Compound & Symmetry & Method & Result \\
\hline
PtYLiSi & F$\bar{4}$3m & r2SCAN meta-GGA & cell volume V 266.3 Å³; number of atoms in the cell 16 \\
SnCdMg$_{2}$Se$_{4}$ & Pmm2 & DFT (PBEsol) & cell volume V 179.7 Å³; number of formula units Z 1; volume per atom 22.46 Å³ \\
Ga$_{3}$Co$_{2}$Ta$_{3}$ & P$\bar{6}$2m & PET-OMat-S (machine-learned potential) & cell volume V 122.5 Å³; number of formula units Z 1 \\
Sr2CaMoO6 & Fm-3m & r2SCAN meta-GGA & cell volume V (40 atoms) 564.6 Å³ \\
caesium magnesium fluoride (CsMgF$_{3}$) & P6$_{3}$/mmc & r2SCAN0 & cell volume V (Z = 2) 175.4 Å³ \\
double perovskite barium lutetium tantalate & - & r2SCAN+U & cell volume V 589.6 Å³; number of atoms in the cell 40 \\
hcp titanium & - & PET-OMat-S (machine-learned potential) & cell volume V 34.66 Å³; number of atoms in the cell 2 \\
PtNb$_{2}$ & I4/mcm & r2SCAN meta-GGA & cell volume V (12 atoms) 212.6 Å³; volume per atom 17.72 Å³ \\
ReNi$_{3}$Te$_{8}$ & P$\bar{3}$m1 & r2SCAN meta-GGA & cell volume V (Z = 1) 293.6 Å³ \\
Cs2SN2 & R-3m & HSE06 hybrid DFT & cell volume V (hexagonal axes) 449.4 Å³; number of atoms in the cell 15 \\
ordered CsSbTe$_{0.5}$Se$_{1.5}$ & P1 & PET-OMat-S+D3(BJ) (machine-learned potential) & cell volume V (8 atoms) 327.5 Å³ \\
SnZrPb$_{2}$O$_{6}$ & P4mm & MACE-MPA-0 (machine-learned potential) & cell volume V 147.1 Å³; number of formula units Z 1 \\